First-principles data

When AlF6Na3 (P21/c) is measured, the density is 3 g/cm³ (cryolite, specific gravity, rounded). Within r2SCAN, cryolite (AlF₆Na₃) is found to have a ΔE_hull of 0.0 meV atom⁻¹, a cohesive energy Ec of 4.61 eV/atom and a calculated density of 3.02 g/cc. Within HSE06+D3(BJ), ReS₆Se₂Ta₃ (Imm2) is found to have a theoretical electronic band gap of 0.00 eV. TaNb4Si3 (I4/mcm) was studied in PBEsol, where its lowest q = 0 optical phonon frequency ν_opt (minus sign if imaginary) equals 108.1 cm-1. Within r2SCAN, FeNiPd₆ (P4/mmm) is found to have a net magnetization of 0.79 Bohr magnetons per atom. Within r2SCAN, Ti3S (Cmcm) is found to have a net magnetization of 0.00 Bohr magnetons per atom. Ba2FeInO5 (Imma) was studied in r2SCAN+U, where its shear modulus equals 50.8 GPa, its E-modulus equals 132 GPa, its Poisson's ratio equals 0.30, its calculated density equals 6.10 g/cc, its bulk modulus equals 107 GPa and its elastic anisotropy index Aᵁ equals 0.13. Within HSE06, BiMgO₅V (P2₁/c) is found to have a theoretical electronic band gap of 4.40 eV. Within r2SCAN, Al₈C₃N₄ (R-3m) is found to have a plasma frequency ωp of 1.99 eV, a √⟨v_F²⟩ of 4.25 ×10⁵ m/s, a λ × ρ0 of 59.1 ×10⁻¹⁶ Ω m², an ωp,min of 0.05 eV, a highest plasma frequency ωp in any direction of 2.43 eV and a best-axis ρλ of 39.4 ×10⁻¹⁶ Ω m². GaN₈ScY₆ (P2/m) was studied in PBEsol, where its volume per atom equals 13.3 A^3/atom. Ag₂Mg₃Sr (P6/mmm) was studied in PBEsol, where its volume per atom equals 23.5 A^3/atom. Within r2SCAN+rVV10, Ag₂BaSe₂ (Pnma) is found to have a conduction-band effective mass along b of 0.15 m_e, an effective mass of electrons along the crystallographic c axis of 0.24 m_e and an effective electron mass in the a direction of 0.28 m_e. MnCo2Sn (Fm-3m) (+3% uniaxial strain along [110]) was studied in PBEsol+DMFT, where its long-time d-shell moment in the paramagnet (maximum over sites) equals 3.525 μ_B and its max. d-shell μ_inst equals 3.679 μ_B.